Simulation summary

GGA-PBEsol run on monoclinic Na₄H₄Cl₅F₃ (Cm, #8) finished: unit cell volume = 555.1 Å³, number of atoms in the cell = 32, volume per atom = 17.35 Å³
GGA-PBEsol run on rhombohedral Hf₂MnOs₃ (R3̄m, #166) finished: cell volume V (hexagonal axes, 18 atoms) = 283.5 Å³, volume per atom = 15.75 Å³
revPBE run on hexagonal CuInO₂ (P6₃/mmc, #194) finished: unit cell volume = 118.0 Å³, number of atoms in the cell = 8
r²SCAN run on rhombohedral Ca₃SeO₆ (R3̄, #148) finished: unit cell volume (hexagonal axes, 30 atoms) = 365.1 Å³, volume per atom = 12.17 Å³
HSE run on rhombohedral Cu₃TaTeS₃ (R3m, #160) finished: unit cell volume (hexagonal axes, Z = 3) = 550.8 Å³, volume per atom = 22.95 Å³
SCAN run on trigonal InYAl₄ (P3̄m1, #164) finished: volume of the conventional unit cell = 237.2 Å³, number of atoms in the cell = 12
PET-OMat-S (machine-learned potential) run on tetragonal NaLi₂CuHfSe₄ (P4̄2m, #111) finished: volume of the conventional unit cell = 238.7 Å³, number of atoms in the cell = 9
GGA-PBEsol run on hexagonal-diamond Ge (P6₃/mmc, #194) finished: unit cell volume = 91.33 Å³, number of atoms in the cell = 4
r²SCAN run on monoclinic LiAgHgSnS₃Te (Cm, #8) finished: unit cell volume (32 atoms) = 837.2 Å³, volume per atom = 26.16 Å³
DFT-LDA run on tetragonal Os₂Al₃ (I4/mmm, #139) finished: unit cell volume (10 atoms) = 134.6 Å³
r2SCAN+rVV10 run on monoclinic Tl₂CuCoCl₆ (C2/m, #12) finished: unit-cell volume (Z = 2) = 457.8 Å³
Tersoff (force field) run on GeSi3 (Fmm2) finished: conventional cell volume = 350.9 Å³, number of formula units Z = 4, volume per atom = 21.93 Å³
GGA-PBE run on monoclinic PtNi₃ (C2/m, #12) finished: cell volume (Z = 4) = 195.4 Å³
r2SCAN50+SOC run on tetragonal BeCu₂SnTe₄ (I4̄, #82) finished: unit cell volume (Z = 2) = 430.0 Å³
r2SCAN+rVV10 run on tetragonal Cs₂LiBr₃ (I4̄m2, #119) finished: unit cell volume = 406.6 Å³, number of atoms in the cell = 12
GGA-PBEsol run on orthorhombic LaSc₃S₆ (Imm2, #44) finished: unit-cell volume = 432.5 Å³, number of formula units Z = 2
r²SCAN run on AgCuS (Cmcm) finished: conventional cell volume (12 atoms) = 231.0 Å³, volume per atom = 19.25 Å³
rSCAN run on monoclinic Mg₂C₃ (C2/m, #12) finished: cell volume = 107.4 Å³, number of formula units Z = 2, volume per atom = 10.74 Å³
r²SCAN run on triclinic NaGdCd₁₀O₈S₄ (P1, #1) finished: volume of the conventional unit cell (Z = 1) = 408.5 Å³
GGA-PBE run on zincblende AlP (F4̄3m, #216) finished: cell volume = 166.9 Å³, number of formula units Z = 4, volume per atom = 20.86 Å³
Stillinger-Weber (force field) run on Cd2HgZnS4 (Cm) finished: volume of the unit cell = 754.6 Å³, number of formula units Z = 4, volume per atom = 23.58 Å³
r2SCAN+rVV10 run on orthorhombic Mg₃WN₄ (Fmm2, #42) finished: volume of the conventional unit cell (Z = 4) = 329.6 Å³
HSE run on orthorhombic PdCd₂Au (Fmmm, #69) (remark: doubtful: it relaxed to a cell whose proportions differ from the given one's by over 8%) finished: conventional cell volume = 288.1 Å³, number of atoms in the cell = 16, volume per atom = 18.00 Å³
GGA-PBE run on hexagonal Li₃Bi (P6₃/mmc, #194) finished: unit cell volume (Z = 2) = 169.6 Å³